First-principles data

formula & symmetry & system & method & remark & result \\
\hline
Ca3PbSn2O9 & #164 & - & DFT-HSE06 & - & density 5.757 g cm⁻³; mean nearest-neighbour distance 2.134 Å; unit-cell parameter a 5.722 Å; unit cell dimension c 7.212 Å; mean Ca-site bond distance (CN = 12) 2.874 Å \\
CsK2Mg2F7 & #139 & - & DFT-r2SCAN & - & principal EFG component V_zz at the Cs site 1.75 ×10²¹ V/m²; EFG asymmetry parameter η at the Cs site 0.00; abs(C_Q) for Cs 0.145 MHz; highest zero-field quadrupole resonance frequency of the Cs nuclei 0.031 MHz; principal EFG component V_zz at the K site -1.06 ×10²¹ V/m²; EFG asymmetry parameter η at the K site 0.00 \\
LiNbO3-type zinc metatitanate & - & - & DFT-HSE06 & doubtful: it includes the strain energy of another functional's geometry & energy relative to the R-3 phase 27.48 meV/atom \\
CuAlSn2As4 & I-42m & (112) surface & DFT-r2SCAN & on the As side of (112), next to As & E_ads(dissociated H2, adjacent fragments, r2SCAN) -1.44 eV \\
SnSi4Ge2C & Pm & +2% biaxial strain in the (001) plane & PET-OMAD-S (machine-learned potential) & - & lowest zone-centre optic mode frequency (negative when imaginary) 64.34 cm^-1 \\
AuAgSb & F-43m & neutral Sb vacancy, 24-atom cell & DFT-r2SCAN & - & density of states within about 0.4 eV of the Fermi energy 0.356 states/eV per atom \\
Ag2SiTe3 & #44 & - & DFT-r2SCAN & metallic, and in good metals electrons carry most of the heat; the lattice part leaves out scattering by electrons, so may be too high & lowest zone-centre optic mode frequency (negative when imaginary) 22.85 cm^-1; orientation-averaged phonon thermal conductivity at 300 K 1.056 W/m·K; directionally averaged lattice thermal conductivity at 300 K without isotope scattering 1.068 W/m·K \\
Ag4Ga5Al & #10 & - & DFT-r2SCAN & - & Drude plasma frequency 7.48 eV; square root of the mean-square Fermi velocity 11.0 ×10⁵ m/s; resistivity–mean free path product (ρλ) 10.3 ×10⁻¹⁶ Ω m²; lowest plasma frequency ω_p 5.57 eV; maximum plasma frequency 8.64 eV; ρλ along the most favorable axis 7.74 ×10⁻¹⁶ Ω m² \\